Calculated properties

C<sub>6</sub>H<sub>16</sub>Ag<sub>2</sub>Br<sub>4</sub>N<sub>2</sub> (P2<sub>1</sub>/c, No. 14) was studied in r2SCAN+rVV10, where its hole DOS effective mass equals 6.3 mₑ, its 300 K effective density of valence-band states N<sub>V</sub> equals 4e+20 cm⁻³ and its energy separation between the two highest valence bands equals 0.00 eV. I6 In1 Rh1 (C2, No. 5) was studied in r2SCAN+rVV10, where its hole DOS effective mass equals 4.3 mₑ, its 300 K effective density of valence-band states N<sub>V</sub> equals 2.2e+20 cm⁻³ and its energy separation between the two highest valence bands equals 0.14 eV. Within r2SCAN+rVV10, BaTe2 (C2/m) is found to have a hole DOS effective mass of 0.51 mₑ, a 300 K effective density of valence-band states N<sub>V</sub> of 9.2e+18 cm⁻³ and an energy separation between the two highest valence bands of 1.61 eV.